La$_{3}$YN$_{4}$ [Pm$\bar{3}$m] / DFT-r2SCAN / energy above hull: 74 meV/atom / cohesive energy: 5.95 eV/atom / density: 6.57 g/cm³
RbMoH2Cl8 [P-1] / r2SCAN+U+rVV10 / energy above hull: 32 meV/atom / density: 2.53 g/cm³
C$_{16}$H$_{18}$ClNO [P$\bar{1}$] / r2SCAN+rVV10 / energy above hull: 195 meV/atom / cohesive energy: 4.82 eV/atom / density: 1.38 g/cm³
BaLa$_{8}$CoSi$_{6}$O$_{26}$ [P1] / r2SCAN+U / energy above hull: 9 meV/atom / density: 5.41 g/cm³
Ba$_{3}$GaBi$_{3}$ [Cmce] / r2SCAN+rVV10 / energy above hull: 0.0 meV/atom / cohesive energy: 3.46 eV/atom / density: 6.56 g/cm³ / formation energy with spin-orbit coupling: -0.979 eV/atom
KCaCl3 [Cmcm] / r2SCAN+rVV10 / energy above hull: 0.0 meV/atom / cohesive energy: 4.05 eV/atom / density: 2.29 g/cm³ [experimental value: KCaCl3 (chlorocalcite (orthorhombic), Pnma): density 2.16 g/cm³]
KTlTeCl$_{6}$ [P$\bar{3}$1c] / r2SCAN+rVV10 / energy above hull: 60 meV/atom / cohesive energy: 2.73 eV/atom / density: 3.30 g/cm³ / formation energy with spin-orbit coupling: -1.191 eV/atom
Li$_{2}$HfTiIr$_{2}$Ge$_{2}$ [P$\bar{4}$m2] / DFT-r2SCAN / energy above hull: 4 meV/atom / cohesive energy: 5.33 eV/atom / density: 11.09 g/cm³ / formation energy with spin-orbit coupling: -0.799 eV/atom